DFT results

At the r2SCAN meta-GGA level, CoSb2-type RhP₂ shows a temperature derivative of the conduction band minimum energy at 300 K without thermal expansion of -0.18 meV/K, a conduction band edge shift due to zero-point motion in a fixed cell of -40 meV and a phonon-induced CBM shift at T = 300 K in a fixed cell of -72 meV.
At the r2SCAN meta-GGA level, triclinic Sr₃Al₄O₉ in P1̄, No. 2 shows a temperature coefficient of the valence band edge at 300 K (fixed lattice) of 0.80 meV/K, a zero-point renormalization of the valence band maximum at fixed lattice parameters of 455 meV and a valence band edge shift at 300 K (fixed lattice) of 608 meV.
At the r2SCAN meta-GGA level, tetragonal PrCdSbO in P4/nmm, No. 129 shows a temperature derivative of the conduction band minimum energy at 300 K without thermal expansion of -0.23 meV/K, a conduction band edge shift due to zero-point motion in a fixed cell of -45 meV and a phonon-induced CBM shift at T = 300 K in a fixed cell of -98 meV.
At the r2SCAN meta-GGA level, rhombohedral NaErS₂ in R3̄m, No. 166 shows a temperature derivative of the conduction band minimum energy at 300 K without thermal expansion of -0.19 meV/K, a conduction band edge shift due to zero-point motion in a fixed cell of -74 meV and a phonon-induced CBM shift at T = 300 K in a fixed cell of -106 meV.